First-principles data

Al2 Co2 Si1 (P-3m1, No. 164), uniaxially strained by -1% along [0001] | r²SCAN | lowest optical phonon at the zone centre (negative if imaginary) 235.0 cm⁻¹
As1 Ga2 In3 P4 (Imm2, No. 44), -1.5% (001) biaxial strain, out-of-plane dimension fixed | r²SCAN | lowest optical phonon at the zone centre (negative if imaginary) 50.92 cm⁻¹
TaSi (I41md) | HSE | lowest optical phonon at the zone centre (negative if imaginary) 98.00 cm⁻¹
Bi1 Cu1 Sn1 (P63mc, No. 186) | optB88-vdW | lowest optical phonon at the zone centre (negative if imaginary) 29.55 cm⁻¹
Bi1 O6 Sc2 Ti1 (R3, No. 146) | MACE-MPA-0 (machine-learned potential) | lowest optical phonon at the zone centre (negative if imaginary) 66.11 cm⁻¹
Mg2Y (P6/mmm) | GGA-PBEsol | lowest optical phonon at the zone centre (negative if imaginary) 98.92 cm⁻¹ | resistivity from phonons at 300 K (in the basal plane) 23.84 μΩ cm | resistivity from phonons at 300 K (along c) 15.14 μΩ cm | electron-phonon coupling constant λ 0.332 | electrons' mean free path at 300 K 7.276 nm
ZrMoTi2Si4 (Pm) | GGA-PBEsol | lowest optical phonon at the zone centre (negative if imaginary) 147.5 cm⁻¹
Al1 In1 Pd2 (P4/mmm, No. 123) | GGA-PBEsol | lowest optical phonon at the zone centre (negative if imaginary) 89.14 cm⁻¹
B2 Cl3 I3 (P-6, No. 174) | HSE06+D3 | lowest optical phonon at the zone centre (negative if imaginary) 23.55 cm⁻¹
beta-Sn | GFN1-xTB (tight binding) | lowest optical phonon at the zone centre (negative if imaginary) -55.51 cm⁻¹
InGaAl2N4 (I-42m), -2.4% biaxial strain in the (001) plane | GGA-PBEsol | lowest optical phonon at the zone centre (negative if imaginary) 175.1 cm⁻¹
Au2 Cs3 P2 Rb1 (Pm, No. 6), (001) biaxial strain, ε = +1.5% | r²SCAN | lowest optical phonon at the zone centre (negative if imaginary) 24.11 cm⁻¹
S2 Se1 Te2 Zn5 (R3m, No. 160), uniaxially strained by +1.5% along [1-100] | r²SCAN | lowest optical phonon at the zone centre (negative if imaginary) 34.67 cm⁻¹
Cu1 Ta2 W2 (C2/m, No. 12) | GGA-PBEsol | lowest optical phonon at the zone centre (negative if imaginary) 71.27 cm⁻¹
C2 Cr2 Sr1 (I4/mmm, No. 139) | GGA-PBEsol | lowest optical phonon at the zone centre (negative if imaginary) 87.27 cm⁻¹
Al4 As7 In4 P1 (R3m, No. 160) | PET-MAD-S 1.6 (machine-learned potential) | lowest optical phonon at the zone centre (negative if imaginary) 26.57 cm⁻¹
In3Al2P3Sb2 (R3m), +2.25% shear strain between [11-20] and [0001] | r²SCAN | lowest optical phonon at the zone centre (negative if imaginary) 30.15 cm⁻¹
As1 Ca4 O1 Sb1 (I4mm, No. 107) | GGA-PBEsol | lowest optical phonon at the zone centre (negative if imaginary) 87.83 cm⁻¹
Ga2 Ir3 Sr1 (P6/mmm, No. 191) | rev-vdW-DF2 | lowest optical phonon at the zone centre (negative if imaginary) -93.63 cm⁻¹
B1 Co3 Zr1 (Pm-3m, No. 221) | LDA | lowest optical phonon at the zone centre (negative if imaginary) 125.6 cm⁻¹
C2 Hg1 N2 (I-42d, No. 122), at p = 1 GPa | PET-OMAD-S+D3(BJ) (machine-learned potential) | lowest optical phonon at the zone centre (negative if imaginary) 36.59 cm⁻¹
Cl6 Hf1 Hg1 (R-3, No. 148), uniaxially strained by +3% along [0001] | r2SCAN+D3(BJ)-ATM | lowest optical phonon at the zone centre (negative if imaginary) 46.39 cm⁻¹ | mean electronic relative permittivity 4.133 | long-wavelength refractive index (mean over directions) 2.033 | birefringence (extraordinary less ordinary index) 0.075
Al2 Ni1 Rh1 (Cmmm, No. 65) | MACE-MPA-0 (machine-learned potential) | lowest optical phonon at the zone centre (negative if imaginary) 138.4 cm⁻¹
Cr1 Lu2 O6 (I-42m, No. 121), [110], [001] shear strain component = +3% | r²SCAN | lowest optical phonon at the zone centre (negative if imaginary) 73.70 cm⁻¹ | mean electronic relative permittivity 4.296 | long-wavelength refractive index (mean over directions) 2.073
YAgS2 (P-3m1) | LDA | lowest optical phonon at the zone centre (negative if imaginary) 40.36 cm⁻¹
Co1 Si1 (Immm, No. 71) | GFN1-xTB (tight binding) | lowest optical phonon at the zone centre (negative if imaginary) 138.3 cm⁻¹
TiNi6As (P4/mmm) | GGA-PBEsol | lowest optical phonon at the zone centre (negative if imaginary) 131.5 cm⁻¹
SrCaSb (I4/mmm), at 8 GPa | r²SCAN | lowest optical phonon at the zone centre (negative if imaginary) 70.58 cm⁻¹
Co1 Ga1 Mg1 (I4mm, No. 107), lattice parameters set to MgRuGa values | SevenNet-0 (machine-learned potential) | lowest optical phonon at the zone centre (negative if imaginary) 138.7 cm⁻¹
MgB2SeS3 (Cm), +1.5% biaxial strain in the (100) plane | HSE | lowest optical phonon at the zone centre (negative if imaginary) 97.66 cm⁻¹
orthorhombic LaYO3 (Pnma, No. 62) | r2SCAN+D3(BJ)-ATM | lowest optical phonon at the zone centre (negative if imaginary) 65.94 cm⁻¹ | mean electronic relative permittivity 4.252 | long-wavelength refractive index (mean over directions) 2.062
Mn5Rh (P-62m) | MACE-MPA-0 (machine-learned potential) | lowest optical phonon at the zone centre (negative if imaginary) 98.09 cm⁻¹